Computed values

K4Ru(NO2)6 (R-3) was studied in hybrid DFT (HSE06), where its high-frequency dielectric constant equals 2.48, its RI equals 1.58, its double refraction equals 0.032, its below-gap reflectance equals 0.050 and its high-frequency polarizability α$_{∞}$ equals 27.9 Å³ per formula unit.

C$_\text{N}$ in barium zinc nitride Ba$_{2}$ZnN$_{2}$ (I4/mmm, No. 139) (growth conditions giving the lowest defect formation energy) was studied in r2SCAN with HSE06 band edges, where its formation energy at the VBM for charge state +1 equals 2.94 eV, its formation energy at the VBM for charge state 0 equals 3.46 eV and its formation energy at the VBM for charge state -1 equals 4.39 eV.